Task: estimate the r2SCAN result for Na3BiPu2S6 [C2/m].
Answer: shortest Pu–S bond length 2.81 angstrom, shortest Bi–S bond length 2.83 angstrom and shortest Na–S bond length 2.93 angstrom

Q: What does r2SCAN give for ZnCoON [P4/nmm]?
A: The rms thermal displacement of N atoms parallel to c at 298 K is 0.082 angstrom and the rms displacement of N perpendicular to c at 298 K is 0.087 angstrom.

Task: estimate the r²SCAN+rVV10 result for Er6CoBr10 [P-1].
Answer: effective DOS Nv (T = 300 K) 7.5e+19 per cm³, E(VB) − E(VB−1) in the spin channel of the valence-band maximum 0.16 eV and ΔE to VB top of opposite spin 0.13 eV

Task: estimate the r2SCAN result for La5CoAg [C2/c].
Answer: Bader volume averaged over La sites 30.4 Å³, Bader volume averaged over Co sites 25.6 Å³ and Bader volume averaged over Ag sites 35.7 Å³

Q: What does r²SCAN+rVV10 give for the (0001) surface of PtSb2(PO4)2(P2O7)2 [R-3]?
A: The VBM depth below vacuum (semi-local functional) is 10.28 eV and the E_vac − E_CBM (semilocal DFT) is 8.93 eV.

Task: estimate the r²SCAN+rVV10 result for ThPoSe [Pnma].
Answer: V/N 29.2 A^3/atom

Q: What does r²SCAN+rVV10 shifted to the HSE06 gap give for K3TbY2S6 [C2/m] (remark: 4f levels left out)?
A: The direct-transition absorption onset at α = 1 × 10⁴ cm⁻¹ is 3.96 eV, the calculated absorption threshold measured from the band-gap energy is 0.70 eV, the direct-transition absorption onset at α = 10 × 10⁴ cm⁻¹ is 4.03 eV, the α at 589 nm (direct transitions only) is 0.00 per μm and the limiting efficiency of a 0.5-micrometre-thick solar cell based on the direct absorption spectrum is 0.0 %.

Task: estimate the r2SCAN result for VNi12Al3 [P4/mmm].
Answer: Bader volume averaged over V sites 8.9 Å³, Bader volume averaged over Ni sites 12.5 Å³ and Bader volume averaged over Al sites 5.0 Å³

Q: What does r²SCAN+rVV10 give for Fm-3m HfO2(111) on P-3m1 MgI2(0001)?
A: The ideal work of separation is 0.253 J/m², the shortest nearest-neighbour distance across the interface is 3.31 angstrom and the interface dipole is 0.0721 eV.

Q: What does r²SCAN with HSE06 band edges give for the S self-interstitial in Ag4P2S7 [C2/c]?
A: The donor level (+/0) above Ev is 0.51 eV, the donor level (+/0) below Ec is 2.39 eV, the transition level (0/2−) above Ev is 1.98 eV and the transition level (0/2−) below Ec is 0.92 eV.

Task: estimate the r2SCAN result for RbInW2O8 [P-3m1].
Answer: E_above_hull 18 meV per atom, cohesive energy per atom 5.73 eV atom⁻¹, ρ 5.10 g/cc and formation energy per atom including spin-orbit coupling -2.239 eV atom⁻¹

Task: estimate the r²SCAN+D4 result for Ta2Se [P4/ncc].
Answer: sliding energy barrier 0.54 meV/Å² and interlayer sliding barrier (at the harder gap if there are two) 0.54 meV/Å²

Q: What does r²SCAN with HSE06 band edges give for the S self-interstitial in olivine-type Mg2SnS4 (remark: further charges may be stable)?
A: The number of singly occupied orbitals in the +2 charge state is 0.00, the number of singly occupied orbitals in the 0 charge state is 0.00, the number of singly occupied orbitals in the -1 charge state is 1 and the number of singly occupied orbitals in the -2 charge state is 0.00.

Task: estimate the r2SCAN result for a (1 0 0)-oriented surface of Cu2SiTe3 [Cmc2_1].
Answer: valence band maximum below the vacuum level 4.56 eV

Task: estimate the PBEsol result for ZnSiCl6 [R-3].
Answer: V/N 20.0 A^3/atom

Q: What does r²SCAN+rVV10 with HSE06 band edges give for SiO2(001) [P4_32_12] deposited on cubic La2Sn2O7(100)?
A: The valence band offset of SiO2 with respect to La2Sn2O7 is -1.91 eV and the conduction band offset of SiO2 with respect to La2Sn2O7 is 1.24 eV.